DFT results

formula; space group; functional; remark; result
Ag₂(PF₆)F₂; No. 164; DFT-r2SCAN; -; Curie–Weiss temperature 150 K
Na₂NiNpO₆; No. 139; r2SCAN+U; -; Curie–Weiss temperature 30 K
CsK₂PdF₆; No. 14; DFT-r2SCAN; -; Curie–Weiss temperature 0.12 K
CaFe₂Al₂C; No. 123; DFT-r2SCAN; -; Curie–Weiss temperature -389 K
Gd3ScO6; Cmc21; DFT-r2SCAN; -; Curie–Weiss temperature -21 K
Ti₃Ta; No. 25; DFT-r2SCAN; -; Curie–Weiss temperature -41 K
MgCrVO4; Imma; DFT-r2SCAN; -; "Curie–Weiss temperature -147 K; bandwidth of spin-wave excitations 144 meV"
Hf2PtCu3; P4mm; DFT-r2SCAN; -; Curie–Weiss temperature 61 K
Pb₂MnCl₆; No. 136; r2SCAN+U+rVV10; -; Curie–Weiss temperature -9.9 K
NbVIr₂; No. 123; DFT-r2SCAN; With all its spins parallel, the crystal lies 9.3 meV per spin above this order in r2SCAN, which is far more than in the model. So its spins don't follow the model, and none of these values can be relied on; Curie–Weiss temperature 282 K
ZrTi₂Ta; No. 123; DFT-r2SCAN; The state that began with all its spins parallel has lost its moments, and lies 79 meV per spin above this order in r2SCAN, which is far less than parallel spins do in the model. So its spins don't follow the model, and none of these values can be relied on; Curie–Weiss temperature -416 K
Sr₂NbMoO₆; No. 14; DFT-r2SCAN; -; Curie–Weiss temperature -606 K